Simulation summary

| Compound | Symmetry | Case | Functional | Electronic heat capacity coefficient [mJ/(mol K²)] |
|---|---|---|---|---|
| SrPd2SnP | I4mm, #107 | biaxially strained by +2.4% in the (001) plane | PBEsol+DMFT | 4.140 |
| La3RhZn2 | P4/mmm, #123 | - | PBEsol+DMFT | 12.966 |
| RuNi2Ga | P4/mmm, #123 | lattice parameters set to FeNi2Ga values | PBEsol+DMFT | 20.056 |
| TiTaNbC3 | P-3m1, #164 | - | PBEsol+DMFT | 4.764 |
| WRu3Si2 | P4/mmm | - | PBEsol+DMFT | 5.352 |
| Mg2MnN3 | P-1, #2 | -3% axial strain along [001] at fixed cross-section | PBEsol+DMFT | 15.066 |
| BaRh3Zn2 | P6/mmm, #191 | - | PBEsol+DMFT | 11.994 |
| LaNi2C4 | I41/amd, #141 | lattice parameters set to LaNi2O4 values | PBEsol+DMFT | 2.940 |